First-principles data

At the DFT (r2SCAN) level, LaPt2In (Amm2) shows a quadrupole coupling size (In) of 123 MHz and a highest NQR line (In) of 18.8 MHz.

At the DFT (r2SCAN) level, Sc2S3 (R-3c) shows a quadrupole coupling size (S) of 5.17 MHz and a highest NQR line (S) of 2.60 MHz.

According to DFT (r2SCAN), VIr3Al2 (P4/mmm, no. 123) has a quadrupole coupling size (Al) of 0.919 MHz and a highest NQR line (Al) of 0.276 MHz.

At the DFT (r2SCAN) level, ScCu2As2 (P-3m1, no. 164) shows a quadrupole coupling size (Cu) of 3.55 MHz, a highest NQR line (Cu) of 1.78 MHz, a field gradient Vzz (As) of 2.25 ×10²¹ V/m², a field gradient's asymmetry (As) of 0.00, a quadrupole coupling size (As) of 16.9 MHz and a highest NQR line (As) of 8.45 MHz.

According to DFT (r2SCAN), La2ScHfAs4 (P2/m, no. 10) has a quadrupole coupling size (Hf) of 230 MHz and a highest NQR line (Hf) of 46.0 MHz.

According to DFT (r2SCAN), Ca8Mg2In (Imm2, no. 44) has a quadrupole coupling size (In) of 140 MHz and a highest NQR line (In) of 23.4 MHz.

At the r2SCAN+rVV10 level, BaSb (Pbca, no. 61) shows a quadrupole coupling size (Sb) of 553 MHz and a highest NQR line (Sb) of 166 MHz.

According to DFT (r2SCAN), Au8ZnGa2 (P-1, no. 2) has a quadrupole coupling size (Ga) of 11.2 MHz and a highest NQR line (Ga) of 6.22 MHz.